First-principles data

[HSE06] trigonal CaZnO2 [P3121]: electronic permittivity = 3.37, refractive index = 1.84, birefringence = 0.005, reflectance below the gap = 0.087, electronic polarisability = 5.79 Å³ per formula unit
[r2SCAN, intrinsic part, bands filled at 300 K] HfTe [P-3m1]: spin Hall conductivity in r2SCAN = -183 ħ/e S/cm, spin Hall conductivity in r2SCAN with the spin along its own flow = 164 ħ/e S/cm
[r2SCAN] SrCuAu [P-6m2]: field gradient Vzz (Sr) = -2.59 ×10²¹ V/m², field gradient's asymmetry (Sr) = 0.00, quadrupole coupling size (Sr) = 19.1 MHz, highest NQR line (Sr) = 3.18 MHz, field gradient Vzz (Cu) = 5.31 ×10²¹ V/m², field gradient's asymmetry (Cu) = 0.00
[r2SCAN] monoclinic Zn2HgAsI3 [Pm] (remark: without LO-TO splitting): top optical phonon = 256 cm-1